r²SCAN predicts that YInTeO6 in P312 has a unit cell volume (9 atoms) of 118.7 Å³ and a volume per atom of 13.19 Å³.
N12 gives orthorhombic ScPtCu in Cmcm, #63 a unit cell volume of 193.3 Å³ and a number of atoms in the cell of 12.